Computed values

| compound | symmetry | functional | result |
|---|---|---|---|
| strontium pyroantimonate weberite | - | r²SCAN | electron Fröhlich coupling constant 1.82; polaron binding energy for electrons 108 meV; polaron effective mass m*$_p$ (electron) 0.47 m_0; α$_h$ 4.31; binding energy E$_{pol}$ of a hole polaron 269 meV; effective mass of the hole polaron 6.6 m_0 |
| monoclinic SrBi$_2$O$_4$ | #12 | r²SCAN+rVV10 and r²SCAN | electron Fröhlich coupling constant 1.75; polaron binding energy for electrons 93 meV; polaron effective mass m*$_p$ (electron) 0.70 m_0; average ħω_LO 53 meV |
| BaSbO(BO3) | Pnma | r²SCAN | electron Fröhlich coupling constant 4.90; polaron binding energy for electrons 182 meV; polaron effective mass m*$_p$ (electron) 3.4 m_0; average ħω_LO 35 meV |
| orthorhombic BaCl$_2$·H$_2$O | #62 | r²SCAN | electron Fröhlich coupling constant 3.55; polaron binding energy for electrons 113 meV; polaron effective mass m*$_p$ (electron) 0.97 m_0; α$_h$ 7.22; average ħω_LO 30 meV |
| Al4SiC4 | P63mc | r²SCAN | electron Fröhlich coupling constant 0.532; polaron binding energy for electrons 48 meV; polaron effective mass m*$_p$ (electron) 0.37 m_0; average ħω_LO 90 meV |
| monoclinic GaAlTe$_3$ | #9 | r²SCAN+rVV10 and r²SCAN | electron Fröhlich coupling constant 0.385; polaron binding energy for electrons 8.5 meV; polaron effective mass m*$_p$ (electron) 0.25 m_0; α$_h$ 0.551; binding energy E$_{pol}$ of a hole polaron 13 meV; average ħω_LO 22 meV |
| RbMgCl3 | P63/mmc | r²SCAN+rVV10 and r²SCAN | electron Fröhlich coupling constant 3.68; polaron binding energy for electrons 97 meV; polaron effective mass m*$_p$ (electron) 0.86 m_0; α$_h$ 7.43; average ħω_LO 25 meV |
| monoclinic Sr$_2$Bi$_2$O$_5$ | #11 | r²SCAN | electron Fröhlich coupling constant 2.12; polaron binding energy for electrons 108 meV; polaron effective mass m*$_p$ (electron) 0.97 m_0; α$_h$ 3.53; binding energy E$_{pol}$ of a hole polaron 183 meV; average ħω_LO 50 meV |
| Sn(PO4)F | Pnma | r²SCAN | electron Fröhlich coupling constant 2.22; polaron binding energy for electrons 150 meV; polaron effective mass m*$_p$ (electron) 0.74 m_0; average ħω_LO 66 meV |
| orthorhombic Sm$_3$SbO$_7$ | #63 | r²SCAN | electron Fröhlich coupling constant 2.88; polaron binding energy for electrons 142 meV; polaron effective mass m*$_p$ (electron) 1.0 m_0; α$_h$ 5.02; binding energy E$_{pol}$ of a hole polaron 266 meV; average ħω_LO 47 meV |
| tetragonal ScNbSi$_2$O$_8$ | #119 | r²SCAN | electron Fröhlich coupling constant 3.90; polaron binding energy for electrons 349 meV; α$_h$ 3.53; binding energy E$_{pol}$ of a hole polaron 314 meV; average ħω_LO 85 meV |
| hexagonal Er(OH)$_3$ (erbium hydroxide) | #176 | r²SCAN | electron Fröhlich coupling constant 2.86; polaron binding energy for electrons 186 meV; polaron effective mass m*$_p$ (electron) 1.0 m_0; α$_h$ 4.22; binding energy E$_{pol}$ of a hole polaron 276 meV; average ħω_LO 63 meV |
| Li4NH | I41/a | r²SCAN | electron Fröhlich coupling constant 1.22; polaron binding energy for electrons 99 meV; polaron effective mass m*$_p$ (electron) 0.65 m_0; α$_h$ 3.20; binding energy E$_{pol}$ of a hole polaron 266 meV; effective mass of the hole polaron 6.9 m_0 |
| monoclinic AgPO$_4$ | #15 | r²SCAN | electron Fröhlich coupling constant 1.96; polaron binding energy for electrons 162 meV; α$_h$ 2.13; average ħω_LO 80 meV |
| monoclinic K$_6$Si$_2$O$_7$ | #14 | r²SCAN | electron Fröhlich coupling constant 3.43; polaron binding energy for electrons 158 meV; polaron effective mass m*$_p$ (electron) 1.0 m_0; α$_h$ 15.3; average ħω_LO 44 meV |
| orthorhombic Ca$_2$InGaS$_5$ | #36 | r²SCAN | electron Fröhlich coupling constant 1.75; polaron binding energy for electrons 57 meV; polaron effective mass m*$_p$ (electron) 0.64 m_0; average ħω_LO 32 meV |